DFT results

Within r2SCAN, rhombohedral LuZn₈Co₁₅S₃₂ (No. 166) is found to have a mean atomic volume of 16 Å³/atom.

Within rev-vdW-DF2, monoclinic P₂TeSeS (No. 12) is found to have a mean atomic volume of 23 Å³/atom.

Within r2SCAN, LaNi2Pd3 (P6/mmm) is found to have a mean atomic volume of 17 Å³/atom.

Within GAM, rhombohedral Ga₅AlP₂As₄ (No. 146) (+2.4% axial strain in the [1-100] direction) is found to have a mean atomic volume of 24 Å³/atom.